DFT results

At the r²SCAN level, the monoclinic CuSeO₄(101̄) surface (#11) (outermost layer a half-occupied layer of Cu, subsurface O, from the bulk band edges) shows a surface electron affinity of 6.26 eV.
According to r2SCAN+rVV10, tetragonal LaS₂ (#129) (spin-restricted) has a calculated band gap of 0.00 eV.
According to r2SCAN+U, triclinic NiP₂O₇ (#2) has a distance to the next valence band of its spin of 0.06 eV and a distance to the valence top of the other spin of 0.18 eV.
At the r2SCAN+rVV10 level, orthorhombic RbGdSiS₄ (#62) shows a quadrupole coupling size (Gd) of 386 MHz, a highest NQR line (Gd) of 217 MHz, a field gradient Vzz (Si) of -1.06 ×10²¹ V/m² and a field gradient's asymmetry (Si) of 0.32.
According to r²SCAN, orthorhombic HfZnGa (#74) has a volume of 16.3 Å³/atom.
According to HSE, LaPTe (Pnma) has a calculated least direct gap of 1.14 eV, a calculated band gap with spin-orbit coupling of 0.85 eV and a calculated least direct gap with spin-orbit coupling of 0.85 eV.
According to HSE, C16H13NO3S (P-1) has a calculated band gap of 3.98 eV.
According to r2SCAN and r2SCAN+rVV10, RbBaPS4 (Pnma) has a highest polar longitudinal frequency of 589 cm-1.
According to GGA-PBEsol, the hexagonal Rb₂NaP(101̄0) surface (#194) (4.6 Å thin film) has a surface electron affinity of 1.78 eV.
At the r²SCAN level, tetragonal Y₂Al₂Sn (#127) shows a field gradient Vzz (Sn) of -8.83 ×10²¹ V/m² and a field gradient's asymmetry (Sn) of 0.00.
According to r²SCAN, Ba4RhIr2O10 (Cmc21) has an effective density of valence states at 300 K of 3.5e+20 per cm³, a distance to the next valence band of its spin of 0.00 eV and a distance to the valence top of the other spin of 0.06 eV.
According to r²SCAN, orthorhombic EuEr₂S₄ (#62) has an electron mass (along b) of 0.36 m_e, an electron mass (along c) of 0.75 m_e and an electron mass (along a) of 1.5 m_e.
According to r²SCAN, C14 TaCo2 (P63/mmc) (at 600 K) has a median free path (heat carriers) of 8.4 nm, a median speed (heat carriers) of 2.0 km/s and a median lifetime (heat carriers) of 5.0 ps.
According to r2SCAN+rVV10, ZnPdGa2Te5 (P21/m) has a volume of 28.5 Å³/atom.
At the r²SCAN level, tetragonal Sc₃Os₂Al (#123) shows an interband ε2 (3 eV) of 18 and an interband ε2 (5 eV) of 13.
According to r²SCAN, a neutral barium monovacancy (V_Ba) in rhombohedral Ba₂Hf₇O₁₆ (#148) (Ba-rich conditions) has a change of net moment of 0.0 μB.
According to r²SCAN, tetragonal Ti₄TaGe₃ (#140) has a colour CIELAB (L*) of 74, a colour CIELAB (a*) of 0.00, a colour CIELAB (b*) of -1 and a colour CIELAB (C*) of 1.
At the PET-OMAD-S+D3(BJ) (machine-learned potential) level, triclinic NS₂O (#2) (external pressure of 6 GPa) shows a volume of 13.5 Å³/atom.
At the r2SCAN+rVV10 with HSE06 band edges level, the Li₂Se (111) [Fm3̄m]/InP (111)A [F4̄3m] interface, coincidence cell 3 shows a valence offset (film less substrate) of -1.11 eV and a conduction offset (film less substrate) of 1.18 eV.
According to r²SCAN, monoclinic IrPtP₄ (#14) (temperature: 300) has a lattice thermal conductivity in its best direction at 300 K by the Boltzmann equation in r2SCAN of 49.70 W/(m K), a mean lattice thermal conductivity with one isotope of each element at 300 K by the Boltzmann equation in r2SCAN of 44.13 W/(m K), a share of the heat-carrying phonons' scattering that is by four-phonon collisions at 300 K by the Boltzmann equation in r2SCAN of 1.8 %, a free path beyond which half of the heat is carried at 300 K by the Boltzmann equation in r2SCAN of 257.3 nm, a lattice thermal conductivity along a at 300 K by the Boltzmann equation in r2SCAN of 37.42 W/(m K) and a lattice thermal conductivity along b at 300 K by the Boltzmann equation in r2SCAN of 49.70 W/(m K).
At the r2SCAN+U+rVV10 level, monoclinic Cu₂AuBr₈ (#12) shows an other spins edge below the valence band top of 0.15 eV and an other spins edge above the conduction band bottom of 0.76 eV.
At the r²SCAN level, monoclinic Y₂Pd₃Al₉ (#15) shows an elastic constant (C44) of 68.6 GPa, an elastic constant (C55) of 68.2 GPa and an elastic constant (C66) of 76.1 GPa.
At the r²SCAN level, tetragonal Mg₅IrAu (#123) shows a states at the Fermi level of 0.35 per eV per atom.
According to GGA-PBEsol, Ti3Te (Cmcm) has a formation energy of -0.37 eV/atom.
According to HSE06 + spin-orbit coupling, CB electrons in monoclinic KTlO (#12) has a Seebeck coefficient at 900 K (doping 1e+18 per cm³) of -585 μV/K, a Seebeck coefficient at 900 K (doping 1e+19 per cm³) of -388 μV/K, a Seebeck coefficient at 900 K (doping 1e+20 per cm³) of -199 μV/K and a Seebeck coefficient at 900 K (doping 1e+21 per cm³) of -62 μV/K.
According to rev-vdW-DF2, orthorhombic Na₄TlI₅ (#71) has a formation energy of -1.38 eV/atom.
According to r²SCAN, orthorhombic CaSbS₃ (#62) has an electrons per atom (filled shells, Sb 5s) of 1.7, a band centre from the Fermi level (filled shells, Sb 5s) of -9.40 eV, an electrons per atom (filled shells, Sb 5p) of 2.4, an electrons per atom (filled shells, S 3p) of 4.8 and a band centre from the Fermi level (filled shells, S 3p) of -3.26 eV.
According to r2SCAN with HSE06 band edges, a holmium-for-gallium substitution (Ho_Ga) in rhombohedral GaAlP₂ (#160) (under the most favorable growth conditions for the defect) has a formation energy with Fermi level at valence band top (charge 0) of 2.39 eV, a formation energy with Fermi level at valence band top (charge -1) of 4.96 eV and a formation energy with Fermi level at valence band top (charge -2) of 7.81 eV.
According to vdW-DF3-opt1, Hf3Sn (Pm-3n) has a density of states within about 0.2 eV of the Fermi level of 1.223 states/eV per atom.
At the DFT-LDA level, tetragonal La₂PdPtGa₄Al₈ (#139) shows a density of states within about 0.4 eV of the Fermi level of 0.230 states/eV per atom.
At the r²SCAN level, In5GaTe8 (I-4) (at 1 GPa) shows a change in volume of -3.241 %.
At the HSE06 + spin-orbit coupling level, CB electrons in monoclinic AlTaO₄ (#12) shows a highest power factor over relaxation time (300 K) of 12 ×10¹⁰ W/(m K² s), a highest power factor over relaxation time (600 K) of 25 ×10¹⁰ W/(m K² s) and a highest power factor over relaxation time (900 K) of 34 ×10¹⁰ W/(m K² s).